## MgCdZn2Se4 [I-42m, #121], p-type conduction
HSE06 with spin–orbit coupling results
S (900 K, doping 1e+18 cm⁻³): 693 μV/K
S (900 K, doping 1e+19 cm⁻³): 495 μV/K
S (900 K, doping 1e+20 cm⁻³): 302 μV/K
S (900 K, doping 1e+21 cm⁻³): 138 μV/K

## CsSb2F7 [C2/c, #15], p-type conduction
r2SCAN with spin–orbit coupling results
S (900 K, doping 1e+18 cm⁻³): 732 μV/K
S (900 K, doping 1e+19 cm⁻³): 534 μV/K
S (900 K, doping 1e+20 cm⁻³): 335 μV/K
S (900 K, doping 1e+21 cm⁻³): 139 μV/K

## SrSi7N10 [Pc, #7], p-type conduction
HSE06 with spin–orbit coupling results
S (900 K, doping 1e+18 cm⁻³): 766 μV/K
S (900 K, doping 1e+19 cm⁻³): 568 μV/K
S (900 K, doping 1e+20 cm⁻³): 370 μV/K
S (900 K, doping 1e+21 cm⁻³): 177 μV/K

## beta-MgSO4, conduction electrons
r2SCAN with spin–orbit coupling results
S (900 K, doping 1e+18 cm⁻³): -550 μV/K
S (900 K, doping 1e+19 cm⁻³): -353 μV/K
S (900 K, doping 1e+20 cm⁻³): -169 μV/K